Calculated properties

[DFT (r2SCAN)] orthorhombic MoSi3 (Pbcm): unit-cell volume = 1179 Å³, number of formula units Z = 20, volume per atom = 14.74 Å³
[EAM (force field)] tetragonal FePtAuCu (I-4m2): unit-cell volume = 107.4 Å³, number of formula units Z = 2, volume per atom = 13.42 Å³
[DFT (r2SCAN)] tetragonal Co3ZnGa3 (I4mm): unit-cell volume (Z = 2) = 169.1 Å³
[DFT (r2SCAN)] trigonal La2GeF2 (P-3m1): unit-cell volume (Z = 1) = 112.3 Å³
[DFT (r2SCAN)] tetragonal TiAuHg2 (P4/nmm): unit-cell volume (8 atoms) = 162.7 Å³, volume per atom = 20.34 Å³
[DFT (PBE)] tetragonal In2Te5 (I4/m): unit-cell volume (Z = 2) = 511.3 Å³, volume per atom = 36.52 Å³
[DFT (r2SCAN)] tetragonal LaVO4 (I41/amd): unit-cell volume (Z = 4) = 364.6 Å³
[DFT (PBEsol)] monoclinic Y4N2STeSe (Cm): unit-cell volume = 402.7 Å³, number of formula units Z = 2
[MACE-MPA-0 (machine-learned potential)] InGaTe3 (Cc): unit-cell volume = 689.2 Å³, number of formula units Z = 4
[r²SCAN+rVV10] hexagonal K6CdTe4 (P63mc): unit-cell volume = 865.5 Å³, number of formula units Z = 2
[DFT (r2SCAN)] CaZr3C2N2 (R-3m): unit-cell volume (hexagonal axes) = 316.6 Å³, number of formula units Z = 3
[hybrid DFT (HSE06)] tetragonal Ba2CaWO6 (I4/m): unit-cell volume = 295.6 Å³, number of atoms in the cell = 20
[DFT (r2SCAN)] TiNbN2 (Pmmn): unit-cell volume (8 atoms) = 80.64 Å³
[DFT (r2SCAN)] tetragonal ZrTi2GaN (P4/mmm): unit-cell volume = 75.15 Å³, number of formula units Z = 1
[r²SCANh] triclinic HfTi7(CO3)16 (P-1): unit-cell volume = 846.7 Å³, number of atoms in the cell = 72, volume per atom = 11.76 Å³
[PET-MAD-S 1.6 (machine-learned potential)] Ra2YMoO6 (Fm-3m): unit-cell volume (Z = 4) = 614.2 Å³